{"formula": "rubidium lithium neptunium selenide (Rb2Li2NpSe4)", "sg": "C2/m", "xc": "r2SCAN+rVV10", "formation energy per atom [eV per atom]": -1.57}
{"formula": "lanthanum bismuth oxide (La3BiO7)", "sg": "Cmcm", "xc": "HSE06, with a core hole and no reference", "average O 1s binding energy (HSE06, core hole) [eV]": 526.28}
{"formula": "indium tantalum selenide (InTaSe2)", "sg": "P-6m2", "xc": "r2SCAN", "occupied Se 4p band center relative to the Fermi level [eV]": -3.77}
{"formula": "intermetallic V2Ru3In", "sg": "P4/mmm", "xc": "r2SCAN", "incompressibility [GPa]": 210}
{"formula": "NiAs-type nickel antimonide", "xc": "PBEsol with spin–orbit coupling", "unscreened plasma energy ħω_pl [eV]": 6.2, "RMS Fermi speed [×10⁶ m/s]": 0.72, "total DOS at the Fermi level (both spins) [per eV per atom]": 0.48, "EPC constant λ": 0.28, "transport electron-phonon coupling constant": 0.31, "phonon energy ħω where cumulative λtr(ω) reaches λtr/2 [meV]": 15}
{"formula": "InSe", "sg": "C2/m", "case": "+1.5% biaxial strain in the (100) plane", "xc": "rVV10", "remark": "doubtful: it relaxed to a cell whose proportions differ from the given one's by over 8%", "lowest zone-center optical phonon frequency (negative if imaginary) [cm^-1]": 51.93}
{"formula": "zinc-blende boron arsenide", "case": "Cu in an interstitial position (Cu_i), defect formation energy minimized over growth conditions", "xc": "r2SCAN with HSE06 band edges", "formation energy (EF = Eg/2) [eV]": 3.78}
{"formula": "AgHgTeI", "sg": "R3m", "xc": "r2SCAN+rVV10", "mean atoms-in-molecules (AIM) charge on Ag [e]": 0.28, "mean atoms-in-molecules (AIM) charge on Hg [e]": 0.21, "mean atoms-in-molecules (AIM) charge on Te [e]": -0.15, "mean atoms-in-molecules (AIM) charge on I [e]": -0.34}
{"formula": "intermetallic Nb14MoIn", "sg": "P4/mmm", "xc": "r2SCAN", "mean imaginary part of the interband dielectric function from 800 to 2500 nm": 60}
{"formula": "NaMgMn2GeAs", "sg": "P4mm", "case": "double counting: fixed, bands: r2scan, kelvin: 600, wavelength: 5000", "xc": "r2SCAN+DMFT at 600 K with no U on the anions and a fixed double counting", "paramagnetic gap from the DMFT optics calculation [eV]": 0.0, "DMFT reflectance at 5000 nm [%]": 68, "α_DMFT(λ = 5000 nm) [per μm]": 13.6, "DMFT optical spectral weight below 0.5 eV relative to band theory [%]": 67, "flat-surface solar absorptivity calculated by DMFT [%]": 55, "daylight transmittance of a 10 nm film of the metal from dynamical mean-field theory [%]": 37}
{"formula": "AgAuPbO2", "sg": "C2/c", "xc": "MACE-MPA-0 (machine-learned potential)", "shear modulus (VRH average) [GPa]": 12.99, "E_Hill [GPa]": 35.20, "νH": 0.355, "polycrystalline longitudinal sound velocity [km/s]": 2.438, "polycrystalline shear wave velocity [km/s]": 1.155, "Debye temperature from elastic constants [K]": 146.2}
{"formula": "Cd3SSe2", "sg": "Cc", "case": "(010) surface plane, 19.1-Å-thick slab", "xc": "PBEsol", "specific surface energy [J/m2]": 0.38}
{"formula": "orthorhombic SiAs2", "sg": "Pbam", "case": "Te on As's site, site 4h at 0.1 0.61 0.5", "xc": "r2SCAN+rVV10 with HSE06 band edges", "remark": "further charges may be stable", "E_ZPL (hole capture, initial charge 0) [eV]": 1.02, "Franck–Condon shift for hole capture at charge 0 [eV]": 0.30, "mean phonon energy ħω for hole capture at q = 0 [meV]": 21, "lower bound on the HR factor for hole capture at charge 0": 14.1, "ΔEb (classical, nonradiative hole capture, q = 0) [eV]": 0.44, "luminescence peak if a centre of charge 0 captures a hole radiatively [eV]": 0.72}
{"formula": "HfSeTe", "sg": "I212121", "xc": "GW (G₀W₀@PBEsol)", "calculated minimum direct band gap [eV]": 2.753}
{"formula": "Tl2MgO4", "sg": "Fd-3m", "xc": "r2SCAN", "incompressibility [GPa]": 126}
{"formula": "alpha-potassium gadolinium double tungstate", "case": "(110) surface plane, terminated by 3 O, with W2O2 beneath", "xc": "r2SCAN", "specific surface energy [J/m2]": 0.53}
{"formula": "K2PtSeS", "sg": "C2/c", "xc": "r2SCAN+SOC", "V/N [Å3/atom]": 25.7}
{"formula": "intermetallic Ca3MgPd3", "sg": "Cmcm", "xc": "r2SCAN", "volume-specific absorption cross-section σ_abs/V of a small sphere in H₂O (400–700 nm) [μm²/μm³]": 35, "volume-specific absorption cross-section σ_abs/V of a small sphere in H₂O (700–1350 nm) [μm²/μm³]": 5.5}
{"formula": "Sr2YRuO6", "sg": "P4/mmm", "xc": "SevenNet-0 (machine-learned potential)", "remark": "without LO-TO splitting", "highest phonon wavenumber at q = 0 (without LO–TO splitting) [cm^-1]": 754}
{"formula": "erbium cadmium sulfide (Er2CdS4)", "sg": "Fd-3m", "xc": "revTPSS", "formation energy per atom [eV per atom]": -1.71}
{"formula": "europium chromium arsenide (EuCr2As2)", "sg": "I4/mmm", "case": "(101) surface plane, As-terminated, with Cr beneath", "xc": "r2SCAN", "outward shift δz of outer As atoms with respect to mid-slab [Å]": -0.01}
{"formula": "Ta3NbTe8", "sg": "P-3m1", "xc": "r2SCAN+D4", "V/N [Å3/atom]": 27.7}
{"formula": "BaCdF4", "sg": "C2/c", "xc": "r2SCAN+rVV10", "formation energy per atom [eV per atom]": -3.33}
{"formula": "intermetallic Ta4Nb5V", "sg": "P4/mmm", "xc": "r2SCAN", "electron occupation of the 5d subshell per tantalum atom": 4.0, "occupied Ta 5d band center relative to the Fermi level [eV]": -1.66, "electron occupation of the 4d subshell per niobium atom": 4.3, "occupied Nb 4d band center relative to the Fermi level [eV]": -1.77, "electron occupation of the 3d subshell per vanadium atom": 3.8, "occupied V 3d band center relative to the Fermi level [eV]": -1.59}